Computed values

SnTiO4 (space group I-4m2) was studied in r²SCAN, where its isochoric heat capacity (50 K) equals 13.2 J/(mol K), its isochoric heat capacity (100 K) equals 41.4 J/(mol K), its isochoric heat capacity (200 K) equals 86.4 J/(mol K), its isochoric heat capacity (298 K) equals 111.0 J/(mol K), its isochoric heat capacity (600 K) equals 137.4 J/(mol K) and its isochoric heat capacity (1000 K) equals 144.6 J/(mol K).
Within r2SCAN+U, stibivanite-2O (VSb2O5) is found to have an isochoric heat capacity (50 K) of 34.4 J/(mol K), an isochoric heat capacity (100 K) of 72.8 J/(mol K), an isochoric heat capacity (200 K) of 124.0 J/(mol K), an isochoric heat capacity (298 K) of 152.8 J/(mol K), an isochoric heat capacity (600 K) of 184.0 J/(mol K) and an isochoric heat capacity (1000 K) of 193.6 J/(mol K).
ZnGeAsP (space group I212121) was studied in r²SCAN, where its isochoric heat capacity (50 K) equals 23.6 J/(mol K), its isochoric heat capacity (100 K) equals 52.4 J/(mol K), its isochoric heat capacity (200 K) equals 80.8 J/(mol K), its isochoric heat capacity (298 K) equals 90.4 J/(mol K), its isochoric heat capacity (600 K) equals 97.2 J/(mol K) and its isochoric heat capacity (1000 K) equals 98.8 J/(mol K).
HgNa4P2 (space group R-3m) was studied in r2SCAN+rVV10, where its isochoric heat capacity (50 K) equals 58.8 J/(mol K), its isochoric heat capacity (100 K) equals 115.5 J/(mol K), its isochoric heat capacity (200 K) equals 154.0 J/(mol K), its isochoric heat capacity (298 K) equals 164.5 J/(mol K), its isochoric heat capacity (600 K) equals 172.2 J/(mol K) and its isochoric heat capacity (1000 K) equals 173.6 J/(mol K).
Within r²SCAN, olivine-type Mg2GeSe4 is found to have an isochoric heat capacity (50 K) of 53.2 J/(mol K), an isochoric heat capacity (100 K) of 109.9 J/(mol K), an isochoric heat capacity (200 K) of 151.9 J/(mol K), an isochoric heat capacity (298 K) of 163.8 J/(mol K), an isochoric heat capacity (600 K) of 171.5 J/(mol K) and an isochoric heat capacity (1000 K) of 173.6 J/(mol K).
lead cyanamide (PbCN2) (space group Pnma) was studied in r2SCAN+rVV10, where its isochoric heat capacity (50 K) equals 24.8 J/(mol K), its isochoric heat capacity (100 K) equals 44.0 J/(mol K), its isochoric heat capacity (200 K) equals 62.0 J/(mol K), its isochoric heat capacity (298 K) equals 71.2 J/(mol K), its isochoric heat capacity (600 K) equals 84.8 J/(mol K) and its isochoric heat capacity (1000 K) equals 92.0 J/(mol K).
Measurements on SrCl2 (Fm-3m) find a heat capacity of 18.07 cal/(mol K) (α, 298 K). cubic strontium chloride (SrCl2) was studied in r2SCAN+rVV10, where its isochoric heat capacity (50 K) equals 26.4 J/(mol K), its isochoric heat capacity (100 K) equals 53.4 J/(mol K), its isochoric heat capacity (200 K) equals 68.4 J/(mol K), its isochoric heat capacity (298 K) equals 71.7 J/(mol K), its isochoric heat capacity (600 K) equals 74.1 J/(mol K) and its isochoric heat capacity (1000 K) equals 74.4 J/(mol K).
Al4SiO8 (space group C2/m) was studied in r²SCAN, where its isochoric heat capacity (50 K) equals 6 J/(mol K), its isochoric heat capacity (100 K) equals 42 J/(mol K), its isochoric heat capacity (200 K) equals 134 J/(mol K), its isochoric heat capacity (298 K) equals 200 J/(mol K), its isochoric heat capacity (600 K) equals 282 J/(mol K) and its isochoric heat capacity (1000 K) equals 308 J/(mol K).
MoYN3 (space group P21/m) was studied in r²SCAN, where its isochoric heat capacity (50 K) equals 13.0 J/(mol K), its isochoric heat capacity (100 K) equals 37.5 J/(mol K), its isochoric heat capacity (200 K) equals 72.0 J/(mol K), its isochoric heat capacity (298 K) equals 91.5 J/(mol K), its isochoric heat capacity (600 K) equals 113.5 J/(mol K) and its isochoric heat capacity (1000 K) equals 120.5 J/(mol K).
Within r²SCAN, Mg2Si2As3P (space group C2) is found to have an isochoric heat capacity (50 K) of 40.0 J/(mol K), an isochoric heat capacity (100 K) of 90.4 J/(mol K), an isochoric heat capacity (200 K) of 151.2 J/(mol K), an isochoric heat capacity (298 K) of 174.4 J/(mol K), an isochoric heat capacity (600 K) of 192.8 J/(mol K) and an isochoric heat capacity (1000 K) of 196.8 J/(mol K).
D022 Ga3Hf (space group I4/mmm) was studied in r²SCAN, where its isochoric heat capacity (50 K) equals 34.4 J/(mol K), its isochoric heat capacity (100 K) equals 70.8 J/(mol K), its isochoric heat capacity (200 K) equals 90.8 J/(mol K), its isochoric heat capacity (298 K) equals 95.6 J/(mol K), its isochoric heat capacity (600 K) equals 98.8 J/(mol K) and its isochoric heat capacity (1000 K) equals 99.2 J/(mol K).
Within r²SCAN, Ba10TiRu4O20 (space group Fmm2) is found to have an isochoric heat capacity (50 K) of 161 J/(mol K), an isochoric heat capacity (100 K) of 385 J/(mol K), an isochoric heat capacity (200 K) of 640 J/(mol K), an isochoric heat capacity (298 K) of 749 J/(mol K), an isochoric heat capacity (600 K) of 836 J/(mol K) and an isochoric heat capacity (1000 K) of 861 J/(mol K).
FeLaSi (space group P4/nmm) was studied in r²SCAN, where its isochoric heat capacity (50 K) equals 22.8 J/(mol K), its isochoric heat capacity (100 K) equals 45.3 J/(mol K), its isochoric heat capacity (200 K) equals 63.9 J/(mol K), its isochoric heat capacity (298 K) equals 69.3 J/(mol K), its isochoric heat capacity (600 K) equals 73.5 J/(mol K) and its isochoric heat capacity (1000 K) equals 74.4 J/(mol K).
Within r2SCAN+U, YCrB2O6 (space group R-3) is found to have an isochoric heat capacity (50 K) of 16 J/(mol K), an isochoric heat capacity (100 K) of 54 J/(mol K), an isochoric heat capacity (200 K) of 116 J/(mol K), an isochoric heat capacity (298 K) of 155 J/(mol K), an isochoric heat capacity (600 K) of 210 J/(mol K) and an isochoric heat capacity (1000 K) of 233 J/(mol K).
In experiments on BiSe (P-3m1), the heat capacity is 55.5 J/(mol K) (298.15 K). nevskite (bismuth monoselenide) (BiSe) (space group P-3m1) was studied in r2SCAN+rVV10, where its isochoric heat capacity (50 K) equals 28.2 J/(mol K), its isochoric heat capacity (100 K) equals 42.0 J/(mol K), its isochoric heat capacity (200 K) equals 47.6 J/(mol K), its isochoric heat capacity (298 K) equals 48.8 J/(mol K), its isochoric heat capacity (600 K) equals 49.6 J/(mol K) and its isochoric heat capacity (1000 K) equals 49.8 J/(mol K).
Ag2BaSiSeS3 (space group P1) was studied in r²SCAN, where its isochoric heat capacity (50 K) equals 79.2 J/(mol K), its isochoric heat capacity (100 K) equals 126.4 J/(mol K), its isochoric heat capacity (200 K) equals 167.2 J/(mol K), its isochoric heat capacity (298 K) equals 182.4 J/(mol K), its isochoric heat capacity (600 K) equals 194.4 J/(mol K) and its isochoric heat capacity (1000 K) equals 197.6 J/(mol K).